Calculated properties

## Ba₂PuRuO₆ (Fm3̄m)
r2SCAN results
magnetic moment per atom: 0.2 μB per atom

## CsLiMgTe₂ (I4̄m2)
PBEsol results
lowest optical-branch frequency at the BZ center (negative for an imaginary mode): 49.79 cm⁻¹
average ε_∞: 5.135
direction-averaged n(0): 2.266
double refraction (n_e − n_o): -0.079